Crystal; Symmetry; Method; Result
MgRhH; P4/mmm; DFT (r2SCAN); "volume of the conventional unit cell 32.97 Å³; number of atoms in the cell 3; volume per atom 10.99 Å³"
NpTl2Br8; #12; r²SCAN+rVV10; volume of the conventional unit cell (22 atoms) 755.7 Å³
InGaAsP; Pmn21; PET-OMat-S (machine-learned potential); "volume of the conventional unit cell 200.5 Å³; number of formula units Z 2"
MoBaAsO6; #149; hybrid DFT (HSE06); "volume of the conventional unit cell 129.8 Å³; number of atoms in the cell 9"
In2PSb; P3m1; DFT (PBE); "volume of the conventional unit cell 125.1 Å³; number of formula units Z 1"
CuAu-ordered AlGaAs2; #115; DFT (PBEsol); "volume of the conventional unit cell 92.00 Å³; number of formula units Z 1; volume per atom 23.00 Å³"
magnesium orthotitanate; #74; rigid-ion Morse (force field); volume of the conventional unit cell (Z = 8) 614.1 Å³
Cs2Te2S; #62; r²SCAN+rVV10; "volume of the conventional unit cell 780.6 Å³; number of formula units Z 4; volume per atom 39.03 Å³"
Al4AsSb3; #38; DFT (r2SCAN); volume of the conventional unit cell (16 atoms) 444.9 Å³
In3Al2NAs3Sb; #8; PET-OMAD-S (machine-learned potential); "volume of the conventional unit cell 474.8 Å³; number of atoms in the cell 20"
Al5InN6; #156; DFT (r2SCAN); "volume of the conventional unit cell (Z = 1) 134.5 Å³; volume per atom 11.21 Å³"
Sn2HfF8; C2/m; rev-vdW-DF2; "volume of the conventional unit cell 374.7 Å³; number of atoms in the cell 22"
V17LuB36; #191; DFT (r2SCAN); volume of the conventional unit cell (Z = 1) 428.2 Å³
TiSi2O6; #5; rigid-ion Morse (force field); volume of the conventional unit cell (Z = 2) 258.5 Å³
CuV5C2; #71; DFT (PBEsol); "volume of the conventional unit cell 174.3 Å³; number of atoms in the cell 16; volume per atom 10.89 Å³"
yttrium gallium garnet (Y3Ga5O12); -; DFT (r2SCAN); volume of the conventional unit cell (160 atoms) 1853 Å³